First-principles data

## Mg3Y2Hf in P4/mmm
PBEsol results
lowest optical phonon at the zone centre (negative if imaginary): 77.31 cm⁻¹
resistivity from phonons at 300 K (in the basal plane): 92.88 μΩ cm
resistivity from phonons at 300 K (along c): 90.26 μΩ cm
electron-phonon coupling constant λ: 0.515
electrons' mean free path at 300 K: 2.357 nm

## WPt2 in C2/m
LDA (VWN) results
theoretical band gap: 0.00 eV

## (010)-oriented Bi3TeSe3 surface in P21/m, d_slab = 6.1 Å
r2SCAN results
density of states within about 0.2 eV of the Fermi level: 0.281 states/eV per atom

## CaLa4Au5 in P4/mmm
r2SCAN results
theoretical band gap: 0.00 eV

## TiVSi in P4/nmm
PBEsol+DMFT results
largest lasting moment of a d shell in the paramagnet: 0.145 μB
largest instantaneous moment of a d shell: 1.832 μB
mass enhancement of the quasiparticles: 1.218

## P2N6H10S in P21/c, S vacancy
r²SCAN+rVV10 with HSE06 band edges results
zero phonon line (electron capture at charge +1): 4.35 eV
relaxation energy (electron capture at charge +1): 1.44 eV
mean phonon energy (electron capture at charge +1): 92 meV
classical barrier to nonradiative capture (electron capture at charge +1): 1.47 eV
emission peak if radiative (electron capture at charge +1): 2.91 eV
emission width at 300 K (electron capture at charge +1): 0.88 eV

## BaPbTiSe4 in P21/m
PBEsol results
volume: 28.9 Å³ per atom

## VRhPt4 in Cmc21
r2SCAN results
sizes of spin moments (with spin-orbit coupling, V): 0.41 μB
sizes of spin moments (with spin-orbit coupling, Rh): 0.19 μB
net spin moment (with spin-orbit coupling): 0.06 μB per formula unit

## U2Cu2In in P4/mbm
LDA results
remark: not the ground state
density of states within about 0.2 eV of the Fermi level: 2.098 states/eV per atom
spin polarisation near the Fermi level: 55.90 %
largest spin moment on one atom: 1.953 μB

## Mg2NbN3 in C2/c, S substitutional on N (SN), 4e site, x = 0, y = 0.1, z = 0.25, in the growth limit that most favours the defect
r²SCAN with HSE06 band edges results
remark: further charges may be stable
formation energy with Fermi level at valence band top (charge 0): 2.95 eV

## Hf3TiO8 in I-42m
GW (G0W0 from r²SCAN) results
theoretical band gap: 5.65 eV

## MgLuCu3Ag in R3m
PBEsol results
volume: 15.8 Å³ per atom